Computed values

crystal  space group  functional  remark  result
N4 Ta1 Ti7  P3m1  MACE-MPA-0 (machine-learned potential)  -  unit cell volume (Z = 1) 149.9 Å³
Na7 Se6 U1  R3  r2SCAN+rVV10  -  unit cell volume (hexagonal axes) 1127 Å³; number of atoms in the cell 42
K1 O4 Re1  Cmcm  r²SCAN  -  unit cell volume 450.5 Å³; number of formula units Z 4
MgTi3C  Pm-3m  PBEsol  -  unit cell volume (5 atoms) 75.02 Å³
Si5 Ta2 Ti2 Zr1  R3m  PBE  -  unit cell volume (hexagonal axes) 520.2 Å³; number of atoms in the cell 30
Ca1 Pd2 Zn3  Cmcm  r²SCAN  -  unit cell volume 432.7 Å³; number of atoms in the cell 24; volume per atom 18.03 Å³
Hg2 Mg1 S1 Se2  Immm  HSE06  -  unit cell volume (12 atoms) 263.1 Å³
1T-NiTe2  P-3m1  HSE06+D3  D3 may have made this false  unit cell volume (Z = 1) 63.27 Å³; volume per atom 21.09 Å³
ordered ZnSiAs0.5PSb0.5  P1  r²SCAN  -  unit cell volume (8 atoms) 171.6 Å³
Cu4 Ga3 O8 Sc1  P-3m1  LDA  -  unit cell volume 177.7 Å³; number of formula units Z 1
Cs3 F8 V1  P63mc  r2SCAN+U  -  unit cell volume (24 atoms) 497.8 Å³
Cu  Fm-3m  LDA  -  unit cell volume (4 atoms) 43.75 Å³; volume per atom 10.94 Å³
Ag4 In1 Mg3  R-3m  r²SCAN  -  unit cell volume (hexagonal axes, Z = 3) 439.8 Å³
ordered Na0.5Li0.5SrCl3  R3  PET-OMAD-S (machine-learned potential)  -  unit cell volume (hexagonal axes) 780.6 Å³; number of atoms in the cell 30
As1 Cu3 S4  I-42m  HSE06  -  unit cell volume (Z = 2) 295.4 Å³; volume per atom 18.46 Å³
Er1 Gd1 O8 V2  I-4m2  PBE  -  unit cell volume 330.6 Å³; number of atoms in the cell 24
Ti2Cu2In  P4/mbm  r²SCAN  -  unit cell volume 155.9 Å³; number of atoms in the cell 10
Au1 Ni3 Sn3  Cm  PBEsol  -  unit cell volume 237.0 Å³; number of atoms in the cell 14
Au2 Co1 Ga6  Immm  r²SCAN  -  unit cell volume (18 atoms) 311.2 Å³
Ag2 Bi2 O2 S1 Se1  P4mm  r2SCAN+rVV10  -  unit cell volume (8 atoms) 145.2 Å³
Ni2GeO4  Fd-3m  r2SCAN+rVV10  -  unit cell volume (56 atoms) 551.4 Å³
BaCu2Te2  Pnma  HSE06  -  unit cell volume 525.2 Å³; number of formula units Z 4; volume per atom 26.26 Å³
As7 B6 In1  R3  PBEsol  -  unit cell volume (hexagonal axes, Z = 3) 639.6 Å³; volume per atom 15.23 Å³
Gd1 H8 N4 Na1  C2/c  r²SCAN  -  unit cell volume 552.2 Å³; number of formula units Z 4; volume per atom 9.860 Å³
β-GaS  P63/mmc  HSE06+D3  -  unit cell volume (Z = 4) 175.9 Å³
Au2 Ba1 Mg1 Zn1  C2  SevenNet-l3i5 (machine-learned potential)  -  unit cell volume 754.7 Å³; number of atoms in the cell 30; volume per atom 25.16 Å³
As2 Ca1 Mn2  P-3m1  SevenNet-0 (machine-learned potential)  -  unit cell volume (Z = 1) 96.67 Å³; volume per atom 19.33 Å³
Cd1 La2 Rh2  P4/mbm  r²SCAN  -  unit cell volume (Z = 2) 233.1 Å³
Ag1 Al1 Sc4 Zn2  R-3m  PBEsol  -  unit cell volume (hexagonal axes) 446.4 Å³; number of formula units Z 3
Si1 Ti5  Cmmm  PET-OMAD-S (machine-learned potential)  -  unit cell volume 187.0 Å³; number of atoms in the cell 12
Ir1 Mg1 Ti1 Zn1  F-43m  SevenNet-0 (machine-learned potential)  -  unit cell volume 249.1 Å³; number of formula units Z 4; volume per atom 15.57 Å³
As  Cmce  LDA  -  unit cell volume 174.1 Å³; number of atoms in the cell 8